formula & symmetry & method & interband ε2 (3 eV) & interband ε2 (5 eV) \\
\hline
Ga$_4$Cu$_3$MgSr$_2$ & P$\bar{4}$m2 & r²SCAN & 7.0 & 4.8 \\
NaBa2Ag2 & P4/mbm & r²SCAN & 4.6 & 2.2 \\